DFT results

Calculations on In4Hf3O12 in P-1 (carriers: electrons) with hybrid DFT (HSE06) yield an electron mass in HSE06, in the lightest direction of 0.33 mₑ, an electron mass in HSE06, in the heaviest direction of 0.39 mₑ, an assured density-of-states mass of the electrons in HSE06 of 0.35 mₑ, a complexity factor of the electrons in HSE06 of 1, an assured complexity factor of the electrons in HSE06 of 1 and a least vertical distance from the electrons' band to the next, near its edge, in HSE06 of 2.22 eV.